DFT results

r2SCAN+D4 predicts that (C3H7N6)2Cl2·H2O in Cmc2_1, #36 has a magnetization M of 0.00 μ_B/atom.
phonons alone in PBEsol, at 300 K, with spin-orbit coupling predicts that MgPt in P4/mmm, #123 has a phonon contribution to the electrical resistivity at 300 K, including spin-orbit effects of 3.04 μΩ·cm and an electron λ_mfp (300 K, with SOC) of 42.9 nm.
r2SCAN+rVV10 predicts that Mn5FeAl2 in P-4m2, #115 has a crystallographic density Dx of 6.16 g/cc, a cohesion energy of 3.89 eV atom⁻¹ and a density of states at the Fermi energy of 0.534 per eV per atom.
PBEsol predicts that D022 TiAl3 in I4/mmm (at 6 GPa) (remark: without LO-TO splitting) has a top zone-centre optical mode of 375 cm⁻¹.